Calculated properties

| formula | symmetry | theory | result |
|---|---|---|---|
| CsLi2AsBr6 | R-3, no. 148 | PBEsol | unit cell volume (hexagonal axes) 990.5 Å³; number of atoms in the cell 30; volume per atom 33.02 Å³ |
| MnBe<sub>5</sub>Te<sub>6</sub> (manganese beryllium telluride) | Cm, monoclinic | MACE-MPA-0 (machine-learned potential) | unit cell volume 584.9 Å³; number of formula units Z 2; volume per atom 24.37 Å³ |
| BaSnCu2P2 | P-3m1 | PBEsol | unit-cell volume (Z = 1) 121.2 Å³ |
| VMoN (vanadium molybdenum nitride) | P4/nmm, tetragonal | HSE06 | unit cell volume 64.81 Å³; number of formula units Z 2; volume per atom 10.80 Å³ |
| double perovskite LiLa<sub>2</sub>TaO<sub>6</sub> | - | r2SCAN | conventional cell volume 258.6 Å³; number of atoms in the cell 20 |
| rock-salt lithium bromide | - | PET-OMAD-S (machine-learned potential) | unit cell volume (Z = 4) 158.4 Å³; volume per atom 19.80 Å³ |
| GaP<sub>3</sub>N<sub>6</sub> | P-1, triclinic | r2SCAN+rVV10 | cell volume (20 atoms) 234.0 Å³ |
| Sr2NiPd6 | R-3m | r2SCAN | volume of the unit cell (hexagonal axes, 27 atoms) 506.0 Å³ |
| Ta3NbN4O4 | Cm | r2SCAN | unit cell volume (24 atoms) 324.2 Å³; volume per atom 13.51 Å³ |
| Ti-Bi compound Ti<sub>3</sub>Bi<sub>2</sub> | R-3m, rhombohedral | OFR2 | unit cell volume (hexagonal axes) 625.8 Å³; number of formula units Z 6 |
| InTiTaO<sub>6</sub> (indium titanium tantalum oxide) | P4<sub>2</sub>nm, tetragonal | r2SCAN | unit cell volume 209.2 Å³; number of atoms in the cell 18 |
| LiErS2 | R-3m | CHGNet 0.3.0 (machine-learned potential) | conventional cell volume (hexagonal axes) 241.1 Å³; number of atoms in the cell 12 |
| caesium perbromate | I4<sub>1</sub>/amd, tetragonal | r2SCAN+rVV10 | conventional cell volume (Z = 4) 464.9 Å³; volume per atom 19.37 Å³ |
| Ti<sub>6</sub>PdSb (titanium palladium antimonide) | Pm-3, cubic | LDA | cell volume (Z = 1) 126.5 Å³; volume per atom 15.82 Å³ |
| Sc<sub>2</sub>InS (scandium indium sulfide) | R-3m, rhombohedral | PBEsol | unit cell volume (hexagonal axes, 12 atoms) 242.5 Å³; volume per atom 20.21 Å³ |
| magnesium germanium diphosphide | Pna2<sub>1</sub>, orthorhombic | PET-OMat-S+D3(BJ) (machine-learned potential) | volume of the unit cell 349.3 Å³; number of formula units Z 4 |
| CaMg<sub>2</sub>As<sub>2</sub> (calcium magnesium arsenide) | P-3m1, trigonal | MACE-MPA-0+D3(BJ) (machine-learned potential) | unit-cell volume (5 atoms) 113.6 Å³ |
| Ta<sub>3</sub>MoW<sub>2</sub>C<sub>3</sub> (tantalum molybdenum tungsten carbide) | P3m1, trigonal | HSE06 | conventional cell volume 116.9 Å³; number of atoms in the cell 9 |
| Ac3Cu2RuO9 | C2/m | r2SCAN+U | volume of the conventional unit cell (30 atoms) 385.5 Å³ |
| ZnCr2Se4 | Fd-3m | PBE | volume of the unit cell 1186 Å³; number of atoms in the cell 56 |
| Pm-Ni-Ga compound PmNiGa<sub>3</sub> | I4mm, tetragonal | r2SCAN | cell volume 178.9 Å³; number of atoms in the cell 10 |
| Cd6SSeTe4 | P3m1, no. 156 | r2SCAN | unit cell volume (12 atoms) 389.0 Å³ |
| Ni-Ru compound NiRu<sub>7</sub> | Fm-3m, cubic | SevenNet-0 (machine-learned potential) | unit-cell volume (Z = 4) 437.8 Å³ |
| TaTi<sub>2</sub>S<sub>2</sub>Se<sub>4</sub> | P3m1, trigonal | r2SCAN+D3(BJ) | unit cell volume 195.8 Å³; number of atoms in the cell 9; volume per atom 21.76 Å³ |
| Ba<sub>2</sub>Cu<sub>3</sub>AgO<sub>4</sub> (barium copper silver oxide) | C2/m, monoclinic | r2SCAN | cell volume 340.3 Å³; number of formula units Z 2; volume per atom 17.01 Å³ |
| Co-Ni compound CoNi<sub>2</sub> | P2<sub>1</sub>/m, monoclinic | r2SCAN | volume of the conventional unit cell 63.42 Å³; number of atoms in the cell 6 |
| Sr2ZrTiO6 | P21/c | r2SCAN | cell volume 258.0 Å³; number of formula units Z 2 |
| Zr-Ir-Co compound Zr<sub>2</sub>IrCo<sub>3</sub> | R-3m, rhombohedral | r2SCAN | unit cell volume (hexagonal axes, 18 atoms) 256.3 Å³ |
| Ta-Co-Al compound TaCo<sub>2</sub>Al<sub>5</sub> | I4/mmm, tetragonal | MACE-MPA-0 (machine-learned potential) | volume of the unit cell (Z = 2) 220.6 Å³ |
| InGaAlAs3 | P63mc | r2SCAN | volume of the conventional unit cell 295.8 Å³; number of atoms in the cell 12 |
| Mg<sub>3</sub>LuSc<sub>2</sub>N<sub>3</sub>O<sub>3</sub> | C2/m, monoclinic | HSE06 | unit cell volume 263.8 Å³; number of atoms in the cell 24 |
| CaLu2ZrO6 | R3 | r2SCAN | unit cell volume (hexagonal axes, Z = 3) 410.8 Å³ |